Task: estimate the r2SCAN+rVV10 result for rhombohedral Na3Tm3TeSe8 (R-3m, No. 166).
Answer: electron density of states mass 0.84 m_e, effective density of conduction states at 300 K 1.9e+19 per cm³, distance to the next conduction band 1.04 eV, hole mass 0.91 m_e, hole density of states mass 4.4 m_e and effective density of valence states at 300 K 2.3e+20 per cm³

Q: What does r2SCAN give for orthorhombic BaAgZn2 (Pmmn, No. 59)?
A: The resistivity times mean free path along worst axis is 43.7 ×10⁻¹⁶ Ω m².

Q: What does r2SCAN give for orthorhombic ScAl2B2N5 (Imm2, No. 44)?
A: The lowest optical phonon at the zone centre (negative if imaginary) is 65.02 cm⁻¹.

Q: What does r2SCAN give for a (112) slab of orthorhombic CaSnO3 (Pnma, No. 62)?
A: The surface energy is 1.45 J/m².

Q: What does r2SCAN give for tetragonal ThGeO4 (I41/amd, No. 141)?
A: The mean Bader basin volume (Th) is 16.9 Å³, the mean Bader basin volume (Ge) is 8.1 Å³ and the mean Bader basin volume (O) is 15.3 Å³.

Task: estimate the r2SCAN result for tetragonal Rh4Co2In2BC (I4/mmm, No. 139).
Answer: density 9.915 g/cm³, mean distance to the nearest neighbour 2.150 Å, lattice constant a 5.795 Å, lattice constant c 7.800 Å and mean distance from the Co site to its 2 nearest neighbours 1.950 Å

Task: estimate the r2SCAN result for hexagonal CeRu3B2 (P6/mmm, No. 191).
Answer: mean Bader basin volume (Ce) 17.6 Å³, mean Bader basin volume (Ru) 15.2 Å³ and mean Bader basin volume (B) 7.8 Å³

Q: What does r2SCAN give for rhombohedral Cd5HgSSe5 (R3, No. 146)?
A: The hole mass (harmonic mean over directions) is 0.237 m_e.